Simulation summary

r2SCAN+rVV10 gives 1T-VSe2 in #164 a density of states at the Fermi energy of 0.45 per eV per atom.
r2SCAN meta-GGA predicts that Ba6Pd2AgAu in R3 has a density of states at the Fermi energy of 0.49 per eV per atom.
r2SCAN meta-GGA predicts that Zn9Ni2Ca in #191 has a density of states at the Fermi energy of 0.40 per eV per atom.
r2SCAN+rVV10 gives TiTaF in Cm a density of states at the Fermi energy of 0.75 per eV per atom.